Formula	Symmetry	Theory	Result
L10 VIr	P4/mmm	PET-OMat-S (machine-learned potential)	cell volume V (2 atoms) 27.81 Å³
C15 ZrMo2	Fd-3m	DFT-PBEsol	cell volume (Z = 8) 427.0 Å³
Sr2Cu	C2/m	r2SCAN+D3(BJ)-ATM	volume of the conventional unit cell 452.9 Å³; number of atoms in the cell 12
hexagonal K1 Na1 Te1	P63/mmc	r2SCAN+rVV10	volume of the conventional unit cell (Z = 2) 194.5 Å³; volume per atom 32.41 Å³